DFT results

Ti3C2Sb [P63/mmc] | r2SCAN | (ρλ)_max (worst transport axis) 37.1 ×10⁻¹⁶ Ω m²
ZnAu14Cr [Amm2] | r2SCAN | Fermi-level density of states 0.31 per eV per atom
C16H15BrN2OS2 [P-1] | r2SCAN+rVV10 | energy spacing of the two uppermost valence bands 0.15 eV
Te2SO7 [Pmn21] | HSE06+D3 | formation enthalpy -1.17 eV atom⁻¹
wurtzite-derived TiZnN2 | r2SCAN shifted to the HSE06 gap | long-wavelength limit of the optical refractive index n∞ 2.57 | ε_inf 6.62 | index of refraction at 589 nm 2.71 | Δn(λ → ∞) 0.051 | optical birefringence at 589 nm 0.071 | Vd 16
SnZrO3 [R-3] | r2SCAN and r2SCAN+rVV10 | ε_inf 4.59 | ionic contribution to the dielectric constant 11.1 | n 2.14 | linear birefringence 0.178 | R (below Eg) 0.132 | electronic dipole polarizability 11.2 Å³ per formula unit
Ta5Sc [P-62m] | r2SCAN | mean atomic volume 19.2 Å³/atom
Ru2Tm3Ge3 [Cmcm] | r2SCAN | Tm 5d PDOS at EF (states/eV/Tm atom) 0.36 | Ru 4d PDOS at EF (states/eV/Ru atom) 0.47 | Ge 4s PDOS at EF (states/eV/Ge atom) 0.017 | Ge 4p PDOS at EF (states/eV/Ge atom) 0.17
TiNb3S4Se4 [P3m1] | r2SCAN+D3(BJ) (remark: doubtful: two programs disagree under rVV10) | mean density of states in a window of roughly ±0.4 eV centred on EF 0.369 states/eV per atom | largest on-site spin moment 0.532 Bohr magnetons
marcasite-type RuTe2 | HSE06+SOC | S_undoped(600 K) with DOS scattering 644 μV/K | S_undoped(900 K) with DOS scattering 485 μV/K
fcc Ir [Fm-3m], Pt as a dilute alloying solute | r2SCAN (remark: it replaces Ir) | ΔH_sol (elemental solute reference) 0.26 eV | ΔH_soln (at solute saturation) 0.26 eV | relaxation volume ΔV_rel 1.0 Å³ per solute atom | vacancy–solute binding energy at the most strongly binding neighbor site 0.14 eV
Ni6Co14Li [P-3m1] | r2SCAN (remark: the magnetic order is undecided) | net magnetization 1.40 Bohr magnetons per atom
TiZrSr2N4 [P4mm] | PBEsol | G_VRH 50.10 GPa | VRH Young's modulus 132.3 GPa | elastic stiffness constant C11 173.0 GPa | elastic stiffness constant C12 137.7 GPa | elastic stiffness constant C13 78.42 GPa
Sc6HfZr2 [Amm2], (133) surface | PBEsol | surface formation energy 1.50 J m⁻²
Cu2O [Pn-3m], Cl on O's site next to Na on Cu's site | HSE06 | E_bind for Fermi level at the valence band maximum (energy cost of separating the pair) 0.28 eV | E_bind for Fermi level in the middle of the gap (energy cost of separating the pair) 0.28 eV | E_bind for neutral pair from neutral constituents (energy cost of separating the pair) 0.40 eV
Cu6La2Sr(10-10) [P6/mmm], 19.1 Å film | HSEsol | mean density of states in a window of roughly ±0.2 eV centred on EF 0.603 states/eV per atom